First-principles data

Q: What does r²SCAN+rVV10 give for HgBH4 in P42/mnm?
A: The magnetic moment is 0.00 μB per atom.